Simulation summary

| crystal | symmetry | method | electronic density of states at the Fermi level N(E<sub>F</sub>) [per eV per atom] |
|---|---|---|---|
| tetragonal Ca<sub>2</sub>Au<sub>2</sub>Bi | P4/mbm | r²SCAN+rVV10 | 0.31 |
| tetragonal Y<sub>2</sub>Au<sub>3</sub>Al<sub>4</sub>Sn | P-4m2 | r²SCAN | 0.30 |